YPt₂Ge (No. 63) was studied in r²SCAN, where its minimum Pt–Ge interatomic distance equals 2.53 angstrom and its minimum Y–Ge interatomic distance equals 2.91 angstrom.
ordered Rb₀.₇₅K₀.₂₅Cl (No. 221) was studied in r²SCAN+rVV10, where its minimum K–Cl interatomic distance equals 3.24 angstrom and its minimum Rb–Cl interatomic distance equals 3.24 angstrom.
Within r²SCAN, PdAu₂ (No. 166) is found to have a minimum Pd–Au interatomic distance of 2.82 angstrom.
ScGaGe₂ (No. 123) was studied in r²SCAN, where its minimum Ga–Ge interatomic distance equals 2.90 angstrom and its minimum Sc–Ge interatomic distance equals 2.90 angstrom.
Within r²SCAN, Y₂Cu₄Ga₃Ge (No. 115) is found to have a minimum Cu–Ga interatomic distance of 2.37 angstrom, a minimum Cu–Ge interatomic distance of 2.45 angstrom and a minimum Y–Ga interatomic distance of 3.13 angstrom.
Sc₃Zr₁₃ (No. 38) was studied in r²SCAN, where its minimum Sc–Zr interatomic distance equals 3.15 angstrom and its shortest Zr–Zr distance equals 3.16 angstrom.
Li4NH (I41/a) was studied in r²SCAN, where its minimum Li–H interatomic distance equals 1.93 angstrom and its minimum Li–N interatomic distance equals 2.01 angstrom.
Within r²SCAN, BaIn(BF4)F2 (P1) is found to have a minimum B–F interatomic distance of 1.38 angstrom, a minimum In–F interatomic distance of 2.28 angstrom and a minimum Ba–F interatomic distance of 2.59 angstrom.
Within r²SCAN+rVV10, KMnNpTe₃ (No. 11) is found to have a minimum Mn–Te interatomic distance of 2.68 angstrom, a minimum Np–Te interatomic distance of 3.12 angstrom and a minimum K–Te interatomic distance of 3.50 angstrom.
Within r²SCAN+rVV10, Y₆GeTe₃Se₂ (No. 12) is found to have a minimum Y–Ge interatomic distance of 2.81 angstrom, a minimum Y–Se interatomic distance of 2.89 angstrom and a minimum Y–Te interatomic distance of 3.10 angstrom.
MgMnNi2 (P4/mmm) was studied in r²SCAN, where its minimum Mn–Ni interatomic distance equals 2.50 angstrom and its minimum Mg–Ni interatomic distance equals 2.64 angstrom.
Ba₂SrReO₆ (No. 148) was studied in r²SCAN, where its minimum Re–O interatomic distance equals 1.92 angstrom, its minimum Sr–O interatomic distance equals 2.42 angstrom and its minimum Ba–O interatomic distance equals 2.72 angstrom.
NaLaSeS (No. 160) was studied in r²SCAN+rVV10, where its minimum La–S interatomic distance equals 2.89 angstrom, its minimum La–Se interatomic distance equals 3.01 angstrom and its minimum Na–Se interatomic distance equals 3.02 angstrom.
Within r²SCAN, Ti₄NiSb₂ (No. 140) is found to have a shortest Ni–Ni distance of 2.39 angstrom, a minimum Ti–Ni interatomic distance of 2.57 angstrom and a minimum Ti–Sb interatomic distance of 2.82 angstrom.
Within r²SCAN, SrPdSn (No. 14) is found to have a minimum Pd–Sn interatomic distance of 2.61 angstrom and a minimum Sr–Pd interatomic distance of 3.04 angstrom.
Within r²SCAN, NbWIr₂ (No. 123) is found to have a minimum Nb–Ir interatomic distance of 2.78 angstrom and a minimum W–Ir interatomic distance of 2.78 angstrom.